DFT results

C14H14N8NiO2 (space group P2_1/c); r2SCAN+rVV10 shifted to the HSE06 gap; refractive index at long wavelengths 1.86; electronic permittivity 3.47; refractive index at 589 nm 1.93; birefringence at long wavelengths 0.455; birefringence at 589 nm 0.511; Abbe number 15
Hf3TaN4 (space group Pmm2), +0.75% uniaxial strain along [100]; HSE06; density of states within about 0.2 eV of the Fermi level 0.270 states/eV per atom
Cu2ZnSiSe2Te2 (space group Fmm2); HISS; theoretical smallest direct gap 1.420 eV; hole mass (harmonic mean over directions) 0.315 m_e
In5CoHf (space group P4/mmm); r2SCAN; states at Fermi level with spin-orbit coupling 0.41 per eV per atom
LiInThCl6 (space group P-31c); r2SCAN+rVV10 shifted to the HSE06 gap; onset of direct absorption at 1 per μm 4.66 eV; theoretical onset above band gap 0.36 eV; onset of direct absorption at 10 per μm 4.85 eV; direct absorption at 589 nm 0.00 per μm; efficiency of an ideal solar cell 0.5 μm thick by direct absorption 0.0 %
Co7Nb2 (space group Fmmm), at 300 K; r2SCAN (remark: metallic, and in good metals electrons carry most of the heat; the lattice part leaves out scattering by electrons, so may be too high); lattice thermal conductivity 11 W/(m K); isotopically pure lattice thermal conductivity 11 W/(m K); lattice thermal conductivity in 100 nm grains 7.8 W/(m K); lattice thermal diffusivity 3.3 mm²/s; isochoric heat capacity 3.14 MJ/(m³ K); heat capacity weighted anharmonic linewidth percent of frequency 0.63
MoN2 (space group P-6m2), at 8 GPa; PBEsol+DMFT; largest lasting moment of a d shell in the paramagnet 0.000 μB; largest instantaneous moment of a d shell 1.659 μB
Sn2InLa (space group P4/mmm); r2SCAN; interband ε2 (0.5 eV) 97; interband ε2 (0.75 eV) 77; interband ε2 (1 eV) 49; interband ε2 (1.25 eV) 38; interband ε2 (1.5 eV) 30; interband ε2 (2 eV) 16